Calculated properties

crystal & symmetry & case & method & remark & result \\
\hline
Ta(110) (Im$\bar{3}$m)/InSb(110) (F$\bar{4}$3m) interface & - & - & r2SCAN+rVV10 with HSE06 band edges & this method failed a lab check: a barrier's change between two metals on one substrate & n-type Schottky barrier height -0.49 eV; p-type Schottky barrier height 0.58 eV \\
Mn$_3$Se$_2$Sn$_2$ & R$\bar{3}$m, rhombohedral & - & r²SCAN & - & ρ × λ (worst axis) 28.6 ×10⁻¹⁶ Ω m²; spin polarization of the current 30 % \\
Pt2Ni & I4/mmm & (001) surface, 22.0 Å film & HSE & - & net magnetic moment μ 0.58 μB/atom \\
FeO$_9$ReSr$_3$V & P4mm, tetragonal & - & r²SCAN & - & maximum local magnetic moment 3.71 μB; saturation magnetic polarisation J$_s$ 0.00 T; spin polarization ratio at the Fermi energy (absolute value) 0.00 %; energy gain of the FM state over the most stable alternative spin configuration -61 meV per magnetic atom \\
Ca$_2$Cu$_2$GaMg$_3$ & Cm, monoclinic & - & r²SCAN & - & Ga-site V$_{zz}$ 5.10 ×10²¹ V/m²; (V$_{xx}$ − V$_{yy}$)/V$_{zz}$ at the Ga site 0.61; magnitude of the Ga quadrupole coupling constant 21.1 MHz; highest NQR transition frequency for Ga 11.2 MHz \\
O$_{16}$Ru$_7$Ti & Immm, orthorhombic & - & r²SCAN & - & 11 component of the elastic stiffness tensor in Voigt notation 499 GPa; 12 component of the elastic stiffness tensor in Voigt notation 38.2 GPa; 13 component of the elastic stiffness tensor in Voigt notation 207 GPa; 22 component of the elastic stiffness tensor in Voigt notation 511 GPa; 23 component of the elastic stiffness tensor in Voigt notation 205 GPa; 33 component of the elastic stiffness tensor in Voigt notation 469 GPa \\
Ge$_3$La$_2$Pd$_4$Sn & P$\bar{4}$m2, tetragonal & - & r²SCAN & - & Ge 4p partial density of states at the Fermi level per eV per Ge atom 0.57 \\
Cl$_6$InNa$_2$Rh & R3, rhombohedral & - & GGA-PBEsol & - & bulk elastic modulus 17 GPa \\
SiO2 on 4H-SiC(0001) & - & - & r2SCAN+rVV10 & not checked against measurements & total (electronic + ionic) out-of-plane dielectric constant of the film 3.93 \\
CrF$_6$Ti & I4/mmm, tetragonal & - & r2SCAN+U & - & Cr-site V$_{zz}$ -8.69 ×10²¹ V/m²; (V$_{xx}$ − V$_{yy}$)/V$_{zz}$ at the Cr site 0.01; magnitude of the Cr quadrupole coupling constant 31.5 MHz; highest NQR transition frequency for Cr 15.8 MHz; Ti-site V$_{zz}$ -4.30 ×10²¹ V/m²; (V$_{xx}$ − V$_{yy}$)/V$_{zz}$ at the Ti site 0.00 \\
SrCa2Si6 & C2/m & - & r²SCAN & - & number of electrons in occupied 3p states per Si atom 3.2; Si 3p-band center vs. E$_F$ (occupied states) -3.80 eV \\
CeRh2 & Fd-3m & - & r²SCAN & - & magnetic moment at the Ce site 0.78 μB; magnetic moment at the Rh site -0.06 μB \\
AuCo$_2$Y$_3$ & P4/mmm, tetragonal & - & r²SCAN & - & largest sphere-integrated spin magnetisation 1.49 μB \\
InTe & R$\bar{3}$m, rhombohedral & substitutional antimony on the tellurium site ($\mathrm{Sb_{Te}}$), in the growth that favours it most & r2SCAN+rVV10 with HSE06 band edges & - & defect formation energy E^f for a mid-gap Fermi level 0.35 eV \\
Ag$_3$InMg$_5$ & P6$_3$/mcm, hexagonal & - & r²SCAN & - & color coordinate L* 93; a* 1; color parameter b* 1; CIELAB chroma C* 1 \\
MoP$_4$TaZr$_2$ & Pmm2, orthorhombic & on the lattice of TaNb2MoP4 & r2SCAN+D3(BJ)-ATM & - & N(E) within ~0.2 eV of E$_F$ 0.554 states/eV per atom \\
N$_4$Sc$_3$Ta & P6$_3$/mmc, hexagonal & - & r²SCAN & - & modulus of rigidity 190 GPa; elastic modulus (E) 455 GPa \\
HfZrTa2Ge2 & I4mm & - & WC & doubtful: it includes the strain energy of another functional's geometry & formation energy -0.65 eV/atom \\
1T-S$_2$Sn & - & at 300 K & r2SCAN+rVV10 & - & v$_{median}$ of heat carriers along the axis of largest κ 2.8 km/s; median relaxation time of heat-carrying phonons along the highest-κ direction 16 ps \\
KLaSeTe & R3m, rhombohedral & - & r2SCAN+rVV10 & - & volume 35.0 Å³/atom \\
BeLiP & P4/nmm, tetragonal & substitutional aluminum on the beryllium site ($\mathrm{Al_{Be}}$) & r2SCAN with HSE06 band edges & - & E(+/0) - E$_{VBM}$ 1.75 eV; E$_{CBM}$ - E(+/0) 0.02 eV \\
BeCu2Br4 & I-42m & - & M06-SX & - & calculated minimum vertical band gap 3.975 eV \\
PSe$_3$Sn$_4$ & P2/c, monoclinic & - & r2SCAN+rVV10 & - & intraband plasma frequency 4.21 eV; rms electron group velocity at E$_F$ 7.38 ×10⁵ m/s; figure of merit ρ$_{0λ}$ 21.7 ×10⁻¹⁶ Ω m²; plasma frequency along the direction where it is lowest 4.03 eV; highest plasma frequency ω$_p$ in any direction 4.35 eV; ρ × λ (best axis) 20.5 ×10⁻¹⁶ Ω m² \\
Ru$_3$W & P6$_3$/mmc, hexagonal & - & r²SCAN & - & electron-phonon interaction constant λ$_{el}$-ph 0.87; share of the total EPC constant due to the three lowest-frequency phonon branches 22 %; T$_c$ 9.2 K; T$_c$^aniso 9.7 K; McMillan T$_c$ 9.4 K; superconducting transition temperature from the Allen–Dynes formula 9.8 K \\